Calculated properties

[PBEsol+DMFT] Ta2V2WRu [P4mm]: electronic heat capacity coefficient = 8.310 mJ/(mol K²)
[PBEsol+DMFT] tetragonal TiNbSe [P4/nmm], two-dimensional (2D) nanosheet, 1L: electronic heat capacity coefficient = 4.257 mJ/(mol K²)
[PBEsol+DMFT] tetragonal Au4Pd3 [I4/mmm], lattice fixed to that of Au4Cu3: electronic heat capacity coefficient = 6.405 mJ/(mol K²)
[PBEsol+DMFT] tetragonal CrCo4Ga3 [P4/mmm], pressure: 12 GPa: electronic heat capacity coefficient = 48.112 mJ/(mol K²)
[PBEsol+DMFT] tetragonal NiHgGa [P4_2/mmc]: electronic heat capacity coefficient = 2.952 mJ/(mol K²)
[PBEsol+DMFT] tetragonal TiAgAl2 [I-4m2]: electronic heat capacity coefficient = 8.372 mJ/(mol K²)
[PBEsol+DMFT] CrFe2Al [P4/mmm]: electronic heat capacity coefficient = 16.156 mJ/(mol K²)
[PBEsol+DMFT] tetragonal Ir4Co [I4/m], (110)-oriented surface, 4.2 Å thick film: electronic heat capacity coefficient = 30.240 mJ/(mol K²)